DFT results

Ru4IrPdGe2 (P-4m2) by SevenNet-l3i5 (machine-learned potential) -> unit cell volume 116.0 Å³, number of atoms in the cell 8
LaGa2 (P6/mmm) by revPBE -> volume of the unit cell 74.72 Å³, number of formula units Z 1
Zn3CdTe4 (P-43m) by PBE+D3 -> cell volume 243.1 Å³, number of formula units Z 1
half-Heusler hafnium nickel tin (F-43m) by r2SCAN -> volume of the unit cell 224.4 Å³, number of formula units Z 4
Fe3Pd (Pmmn) by EAM (force field) -> unit cell volume (8 atoms) 100.9 Å³
chalcopyrite silver aluminum telluride by PBEsol+D3(BJ) -> volume of the unit cell 460.5 Å³, number of atoms in the cell 16
FeHfF7 (P2_1/m) by PBE+U -> cell volume V 260.5 Å³, number of atoms in the cell 18
IrTl2BiO8 (Cmmm) by PBEsol (remark: doubtful) -> cell volume V 329.1 Å³, number of atoms in the cell 24
La2Ce2O5Se2 (I4/mmm) by r2SCAN -> volume of the conventional unit cell 460.7 Å³, number of formula units Z 2
Ga4AlInAs2Sb4 (C2) by r2SCAN -> volume of the unit cell 666.1 Å³, number of formula units Z 2, volume per atom 27.75 Å³
SiMoO5 (C2/c) by SevenNet-0 (machine-learned potential) -> volume of the unit cell 370.7 Å³, number of formula units Z 4
IrGe (P4/nmm) by r2SCAN -> conventional cell volume 60.58 Å³, number of atoms in the cell 4, volume per atom 15.14 Å³
CsBiO3 (P63/mmc) by r2SCAN -> unit cell volume 219.1 Å³, number of atoms in the cell 10, volume per atom 21.91 Å³
V4CuZn (P4/mmm) by PET-OMat-S (machine-learned potential) -> cell volume 79.63 Å³, number of atoms in the cell 6
cadmium sulfide (P4_2/mnm) by HSE06 -> volume of the unit cell (Z = 4) 214.8 Å³, volume per atom 26.85 Å³
ordered CdSe0.5Te0.5 (R-3m) by PBEsol -> conventional cell volume (hexagonal axes) 296.2 Å³, number of atoms in the cell 12
Tb4Mg3Co2 (P2/m) by r2SCAN -> unit cell volume (Z = 1) 217.0 Å³
Ga2InN3 (P6_3mc) by PBE -> cell volume (Z = 2) 157.8 Å³, volume per atom 13.15 Å³
CoPd2AuSn4 (P2/m) by r2SCAN -> volume of the conventional unit cell 158.2 Å³, number of formula units Z 1
LuNi4Sn (Cmmm) by HSE06 -> unit-cell volume (12 atoms) 177.4 Å³
Co4Pd (P-3m1) by MEAM (force field) -> volume of the conventional unit cell 119.4 Å³, number of atoms in the cell 10, volume per atom 11.94 Å³
C15H14N2O3 (Cc) by r²SCAN+rVV10 -> volume of the conventional unit cell 1234 Å³, number of formula units Z 4
Hf3TiB8 (P6/mmm) by PBEsol -> unit-cell volume 113.2 Å³, number of formula units Z 1
ScCF (C2/m) by r²SCAN+rVV10 -> cell volume (12 atoms) 159.1 Å³